DFT results

With PBEsol, we obtain for BaNbNO2 (P4mm) a unit cell volume of 70.89 Å³, a number of formula units Z of 1 and a volume per atom of 14.18 Å³. With PBEsol, we obtain for BaZrN2 (P4/nmm) a cell volume of 142.5 Å³ and a number of atoms in the cell of 8. With PET-OMat-S+D3(BJ) (machine-learned potential), we obtain for InBi2SbTe6 (Pm, No. 6) a unit cell volume of 320.6 Å³, a number of atoms in the cell of 10 and a volume per atom of 32.06 Å³. With PBE, we obtain for TiHfSi2 (P21/m, No. 11) a cell volume V of 128.9 Å³ and a number of formula units Z of 2. With r2SCAN, we obtain for Rh4Hf3Si4 (Immm, No. 71) a unit cell volume of 337.9 Å³ and a number of formula units Z of 2. With PBEsol, we obtain for Pb3SnMo2 (Fmm2, No. 42) a unit cell volume (24 atoms) of 521.2 Å³ and a volume per atom of 21.72 Å³. With r2SCAN, we obtain for MoSi2-type ZnTi2 a unit cell volume of 96.48 Å³ and a number of atoms in the cell of 6. Calculations on GeSiP2 (R3m, No. 160) with r2SCAN yield a conventional cell volume (hexagonal axes) of 266.3 Å³, a number of formula units Z of 3 and a volume per atom of 22.19 Å³. With GFN1-xTB (tight binding), we obtain for Sn5Si3 (P-43m, No. 215) a unit-cell volume of 231.6 Å³ and a number of formula units Z of 1. With SevenNet-l3i5 (machine-learned potential), we obtain for MgGe2O5 (Cmcm, No. 63) a volume of the conventional unit cell of 354.0 Å³, a number of formula units Z of 4 and a volume per atom of 11.06 Å³. Calculations on Sr2PI2 (C2/m, No. 12) with r²SCAN+rVV10 yield a unit cell volume (20 atoms) of 712.2 Å³. Calculations on orthorhombic lutetium orthoaluminate with PBE0 yield a unit cell volume of 198.6 Å³ and a number of formula units Z of 4.